Calculated properties

compound  space group  system  method  remark  calculated band gap [eV]
hexagonal Ca5V3O13  P63/m, #176  -  HSE  -  3.43
trigonal CsFeIO6  P312, #149  -  HSE  -  1.50
Zn2Pd3Pt3  Pmmm  -  r²SCAN  -  0.00
trigonal KRuIrO6  P312, #149  -  r²SCAN  -  0.27
(11-20) rhombohedral Mg3TiRh4 surface  R-3m, #166  film 10.9 angstroms in thickness  GGA-PBEsol  -  0.00
hexagonal K2S2  P-62m, #189  -  r²SCAN+rVV10  -  1.74
trigonal Tl3CaNi2F9  P-3m1, #164  -  HSE  -  5.09
triclinic Sr2AgF7  P-1, #2  ISPIN = 1  r²SCAN  -  1.27
trigonal Zn8SeTe7  P3m1, #156  -  r²SCAN0  -  2.58
tetragonal Pd2CuIn  I4/mmm, #139  -  WC  -  0.00
LaPu2O6  Cm  -  r²SCAN+U  -  0.85
tetragonal Cu2GaBS4  I-4, #82  -  HSE06 with spin-orbit coupling  -  3.05
triclinic MgHf15C8N8  P1, #1  -  LDA  -  0.00
(11-20) trigonal Pt3Pd2Zn4 surface  P-3m1, #164  film 6.4 angstroms in thickness  HSE  -  0.00
tetragonal Sc5Pd2Bi  I4/mcm, #140  -  r²SCAN  -  0.00
monoclinic Rb2ErPuTe4  P2/m, #10  -  HSE  4f levels left out  1.96